When tetragonal Sc2Mn2Ge2C (I4/mmm, tetragonal) is calculated with r²SCAN, the Vzz at the C nucleus is 0.48 ×10²¹ V/m² and the C quadrupolar asymmetry parameter ηQ is 0.54.